Computed values

| crystal | symmetry | theory | result |
|---|---|---|---|
| cubic perovskite rubidium cadmium trichloride | - | DFT (r2SCAN) | cell volume V 141.7 Å³; number of atoms in the cell 5 |
| V8Al4C3N | P-3m1 | DFT (r2SCAN) | volume of the conventional unit cell (16 atoms) 187.8 Å³; volume per atom 11.74 Å³ |
| W2TiZrSi2 | P4mm | hybrid DFT (HSE06) | unit cell volume (6 atoms) 97.86 Å³; volume per atom 16.31 Å³ |
| Sn2Ir | I4/mcm | optB86b-vdW | cell volume V 240.6 Å³; number of formula units Z 4 |
| Ba2SiSe3S | P21 | r²SCAN+rVV10 | volume of the unit cell (14 atoms) 408.4 Å³ |
| Pd2Ba2SeS3 | C2 | MACE-MPA-0+D3(BJ) (machine-learned potential) | unit-cell volume (32 atoms) 812.1 Å³ |
| Rh2Cu3 | I4/mmm | PET-OMat-S (machine-learned potential) | volume of the conventional unit cell 128.6 Å³; number of atoms in the cell 10; volume per atom 12.86 Å³ |
| TaS2 | P-62c | r²SCAN+rVV10 | cell volume V 854.7 Å³; number of atoms in the cell 42 |
| SnZrScN | P63mc | DFT (r2SCAN) | cell volume V 136.5 Å³; number of formula units Z 2 |
| RbCuPuTe3 | Cmcm | r²SCAN+rVV10 | unit-cell volume 788.2 Å³; number of formula units Z 4 |
| TiZrSi2Se2 | P4mm | DFT (r2SCAN) | volume of the conventional unit cell 107.4 Å³; number of atoms in the cell 6; volume per atom 17.90 Å³ |
| HgHfSc3B7 | P-3 | DFT (r2SCAN) | unit cell volume (Z = 6) 823.0 Å³ |
| TlY4S2 | Cmcm | DFT (r2SCAN) | volume of the conventional unit cell 703.4 Å³; number of atoms in the cell 28; volume per atom 25.12 Å³ |
| Al2Te4O11 | P21/c | DFT (r2SCAN) | volume of the conventional unit cell 488.6 Å³; number of atoms in the cell 34 |
| FeIn2SnO6 | P1 | r²SCAN+U | unit cell volume (10 atoms) 122.1 Å³ |
| SrBa2O3 | P-3m1 | DFT (r2SCAN) | unit cell volume (6 atoms) 119.2 Å³ |
| Os5CrV6 | Immm | PET-OMat-S (machine-learned potential) | conventional cell volume 325.3 Å³; number of atoms in the cell 24 |
| iodine(I) bromide | P21/c | DFT (LDA) | cell volume 523.9 Å³; number of atoms in the cell 16 |
| Ti2CrSiC4 | P3m1 | DFT (r2SCAN) | volume of the conventional unit cell (Z = 1) 95.28 Å³ |
| Ru4CaSr3P4 | I4mm | DFT (r2SCAN) | volume of the conventional unit cell 570.6 Å³; number of atoms in the cell 24 |
| Pb4SSeTe2 | I4/mmm | hybrid DFT (HSE06) | volume of the conventional unit cell 1006 Å³; number of formula units Z 4 |
| NiScGe | Pnma | DFT (PBEsol) | volume of the conventional unit cell (Z = 4) 181.5 Å³; volume per atom 15.12 Å³ |
| AuRhNb | I4mm | r²SCAN+D3(BJ) | conventional cell volume 96.87 Å³; number of formula units Z 2 |
| GaLaN2 | P3121 | DFT (r2SCAN) | volume of the unit cell 182.6 Å³; number of formula units Z 3 |